* CsBiVCl6 in P312: r²SCAN+U+rVV10 spin splitting between the valence band edges 1.92 eV, opposite-spin CBM relative to the overall CBM 0.04 eV
* rhombohedral Na3In3IrO8 in R-3m, no. 166: DFT (r2SCAN) spin splitting between the valence band edges 0.25 eV, opposite-spin CBM relative to the overall CBM 1.42 eV